monoclinic BaSnS3 (barium tin sulfide) in C2/c by DFT-HSE06 => calculated E_gap 1.7 eV
monoclinic YIn7Sb24S48 in Cm by HSE06+D3 => calculated E_gap 1.9 eV
monoclinic BaCu2(AsO4)2 in P21/c by DFT-HSE06 => calculated E_gap 4.1 eV
Ta0.067Si0.933C in F-43m, randomly substituted solid solution by DFT-HSE06 => calculated E_gap 0.5 eV
monoclinic TlMnIBr2 in P21/m by DFT-HSE06 => calculated E_gap 3.7 eV
MgSiAsP in I212121 by DFT-r2SCAN => calculated E_gap 1.6 eV
rhombohedral Ta-Ti-Ir compound Ta3Ti3Ir2 in R32, lattice parameters set to Zr3Ti3Ir2 values by OFR2 => calculated E_gap 0.0 eV
triclinic C16H20NiO10 in P-1 by DFT-HSE06 => calculated E_gap 3.6 eV
tetragonal Ag-Zn-Al compound Ag4Zn3Al in I4/mmm by DFT-r2SCAN => calculated E_gap 0.0 eV
Cs2HgTe2 in I4/mmm by HSEsol => calculated E_gap 2.4 eV
monoclinic Ni-Co compound Ni3Co2 in C2/c by DFT-PBEsol => calculated E_gap 0.0 eV
tetragonal ordered MgRh2Sn0.5Ge0.5 in P4/mmm by DFT-HSE06 => calculated E_gap 0.0 eV
tetragonal Fe-Rh compound Fe3Rh2 in P4/mmm by DFT-HSE06 => calculated E_gap 0.0 eV
monoclinic RaCuFeF7 (radium copper iron fluoride) in C2 by r²SCAN+U => calculated E_gap 3.0 eV
tetragonal Sc-Au-Cu-Ag compound Sc4Au6CuAg in I4mm by DFT-HSE06 => calculated E_gap 0.0 eV
monoclinic Y5TeSe5(1 0 0) in C2/m, 12.2 Å thin film by DFT-HSE06 => calculated E_gap 0.0 eV
orthorhombic CsCuNpTe3 (cesium copper neptunium telluride) in Cmcm by DFT-HSE06 => calculated E_gap 1.4 eV
rhombohedral RbBiSTe in R3m by DFT (LDA) => calculated E_gap 1.3 eV
trigonal K3Ag2NiCl8 (potassium silver nickel chloride) in P-3m1 by DFT-HSE06 => calculated E_gap 0.0 eV
SrYRh4 in F-43m by DFT-r2SCAN => calculated E_gap 0.0 eV
Nd3S4 in I-43d by DFT-HSE06 (remark: 4f levels left out) => calculated E_gap 0.0 eV
tetragonal Sc-Rh-Sn-Al compound ScRhSnAl4 in P4/mmm, biaxial ε∥ = +0.5%, (100) plane by DFT-r2SCAN => calculated E_gap 0.0 eV
triclinic TlCdFe2Cl8 (thallium cadmium iron chloride) in P1 by DFT-HSE06 => calculated E_gap 1.5 eV
rhombohedral LiCu3HfTeS3 in R3m by DFT-HSE06 => calculated E_gap 2.5 eV